Simulation summary

Within r2SCAN+rVV10, the (11-20) surface of CaAs (P-62m) (ending in 2 Ca over Ca and 6 As) is found to have a work function φ of 2.15 eV. Within r2SCAN meta-GGA, the 2H-Si(0001) surface (terminated by Si over Si) is found to have a work function φ of 4.77 eV. Experiment gives Si (Fd-3m) a work function of 4.95 eV (photoelectric). Within r2SCAN meta-GGA, the Cu3Au-type Ir3Sc(1 0 0) surface (terminated by half a plane of Ir over ScIr) is found to have a work function φ of 4.67 eV. the CaNi5(10-11) surface (P6/mmm, #191) (terminated by CaNi2 over Ni) was studied in r2SCAN meta-GGA, where its work function φ equals 3.47 eV. the AlIn8(1 0 0) surface (I4/mmm, #139) (10.1 Å thick) was studied in HSE06 hybrid DFT, where its work function φ equals 3.80 eV. Within DFT (PBEsol), the InPdU(10-10) surface (P-62m, #189) (6.2 Å thick) is found to have a work function φ of 3.24 eV. Within r2SCAN meta-GGA, the (100) surface of CaLa2Bi2 (P4/mbm) is found to have a work function φ of 3.05 eV. The (001) surface of Zr8CN2 (C2/m) (9.7 Å film) was studied in DFT (PBEsol), where its work function φ equals 4.01 eV. the ordered Ba0.5Sr0.25Ca0.25(1 1 0) surface (P4mm, #99) (16.9 Å thick) was studied in r2SCAN+D3(BJ)-ATM+SOC, where its work function φ equals 2.57 eV. Within r2SCAN meta-GGA, the As5SSc6(1 3 1) surface (C2/m, #12) is found to have a work function φ of 3.83 eV. Within r2SCAN meta-GGA, the ordered Sn0.5Ge0.5(10-10) surface (P63mc, #186) (terminated by SnGe over SnGe) is found to have a work function φ of 4.30 eV. Within r2SCAN+rVV10, the (10-10) surface of ZrCoC (P-62m) (5.1 Å film) is found to have a work function φ of 3.45 eV.